Computed values

compound, symmetry, case, theory, remark, result
Ag₄Se₄Ti, I-42m, hole-type charge carriers, r2SCAN + SOC, "The undoped crystal's own electrons and holes change the coefficient by 10 μV/K or more up to 10¹⁸ per cm³ at 900 K, and the second set's often at heavier doping and lower temperature too. Those values hang on the gap, and on giving electrons and holes the same relaxation time. r2SCAN usually makes a gap too narrow", 300 K Seebeck coefficient when doped to 1e+18 carriers per cubic centimeter 603 uV/K; 300 K Seebeck coefficient when doped to 1e+19 carriers per cubic centimeter 405 uV/K; 300 K Seebeck coefficient when doped to 1e+20 carriers per cubic centimeter 210 uV/K; 300 K Seebeck coefficient when doped to 1e+21 carriers per cubic centimeter 66 uV/K
BiTaO4, Pnc2, electrons, HSE06 + SOC, -, 300 K Seebeck coefficient when doped to 1e+18 carriers per cubic centimeter -641 uV/K; 300 K Seebeck coefficient when doped to 1e+19 carriers per cubic centimeter -444 uV/K; 300 K Seebeck coefficient when doped to 1e+20 carriers per cubic centimeter -252 uV/K; 300 K Seebeck coefficient when doped to 1e+21 carriers per cubic centimeter -88 uV/K
beta-GaS, P63/mmc, holes, r2SCAN + SOC, -, 300 K Seebeck coefficient when doped to 1e+18 carriers per cubic centimeter 499 uV/K; 300 K Seebeck coefficient when doped to 1e+19 carriers per cubic centimeter 303 uV/K; 300 K Seebeck coefficient when doped to 1e+20 carriers per cubic centimeter 124 uV/K
Al₂S₈Zn₅, I-4m2, hole-type charge carriers, r2SCAN + SOC, -, 300 K Seebeck coefficient when doped to 1e+18 carriers per cubic centimeter 652 uV/K; 300 K Seebeck coefficient when doped to 1e+19 carriers per cubic centimeter 455 uV/K; 300 K Seebeck coefficient when doped to 1e+20 carriers per cubic centimeter 271 uV/K; 300 K Seebeck coefficient when doped to 1e+21 carriers per cubic centimeter 119 uV/K
CaMoN₃, C2/m, hole-type charge carriers, HSE06 + SOC, -, 300 K Seebeck coefficient when doped to 1e+18 carriers per cubic centimeter 784 uV/K; 300 K Seebeck coefficient when doped to 1e+19 carriers per cubic centimeter 585 uV/K; 300 K Seebeck coefficient when doped to 1e+20 carriers per cubic centimeter 387 uV/K; 300 K Seebeck coefficient when doped to 1e+21 carriers per cubic centimeter 186 uV/K
AgLa₃S₇Sn, P6₃, conduction electrons, HSE06 + SOC, -, 300 K Seebeck coefficient when doped to 1e+18 carriers per cubic centimeter -547 uV/K; 300 K Seebeck coefficient when doped to 1e+19 carriers per cubic centimeter -351 uV/K; 300 K Seebeck coefficient when doped to 1e+20 carriers per cubic centimeter -170 uV/K; 300 K Seebeck coefficient when doped to 1e+21 carriers per cubic centimeter -63 uV/K
Ba₂O₃Zn, C2/c, conduction electrons, r2SCAN + SOC, -, 300 K Seebeck coefficient when doped to 1e+18 carriers per cubic centimeter -381 uV/K; 300 K Seebeck coefficient when doped to 1e+19 carriers per cubic centimeter -192 uV/K; 300 K Seebeck coefficient when doped to 1e+20 carriers per cubic centimeter -59 uV/K
CCa₄N₄, Pnma, conduction electrons, r2SCAN + SOC, -, 300 K Seebeck coefficient when doped to 1e+18 carriers per cubic centimeter -424 uV/K; 300 K Seebeck coefficient when doped to 1e+19 carriers per cubic centimeter -232 uV/K; 300 K Seebeck coefficient when doped to 1e+20 carriers per cubic centimeter -81 uV/K
Ba2Ca2P2S, I4/mmm, electrons, r2SCAN + SOC, "The undoped crystal's own electrons and holes change the coefficient by 10 μV/K or more up to 10¹⁸ per cm³ at 900 K, and the second set's often at heavier doping and lower temperature too. Those values hang on the gap, and on giving electrons and holes the same relaxation time. r2SCAN usually makes a gap too narrow. HSE06 gives these bands a gap of 1.13 eV", 300 K Seebeck coefficient when doped to 1e+18 carriers per cubic centimeter -387 uV/K; 300 K Seebeck coefficient when doped to 1e+19 carriers per cubic centimeter -199 uV/K; 300 K Seebeck coefficient when doped to 1e+20 carriers per cubic centimeter -68 uV/K
CdHgS₂, P3m1, hole-type charge carriers, HSE06 + SOC, -, 300 K Seebeck coefficient when doped to 1e+18 carriers per cubic centimeter 549 uV/K; 300 K Seebeck coefficient when doped to 1e+19 carriers per cubic centimeter 352 uV/K; 300 K Seebeck coefficient when doped to 1e+20 carriers per cubic centimeter 165 uV/K; 300 K Seebeck coefficient when doped to 1e+21 carriers per cubic centimeter 57 uV/K
As₃Cd₂PSi₂, C2, conduction electrons, HSE06 + SOC, -, 300 K Seebeck coefficient when doped to 1e+18 carriers per cubic centimeter -292 uV/K; 300 K Seebeck coefficient when doped to 1e+19 carriers per cubic centimeter -145 uV/K; 300 K Seebeck coefficient when doped to 1e+20 carriers per cubic centimeter -76 uV/K; 300 K Seebeck coefficient when doped to 1e+21 carriers per cubic centimeter -44 uV/K
MgSe₂Zn, Pna2₁, conduction electrons, HSE06 + SOC, -, 300 K Seebeck coefficient when doped to 1e+18 carriers per cubic centimeter -273 uV/K; 300 K Seebeck coefficient when doped to 1e+19 carriers per cubic centimeter -106 uV/K; 300 K Seebeck coefficient when doped to 1e+20 carriers per cubic centimeter -27 uV/K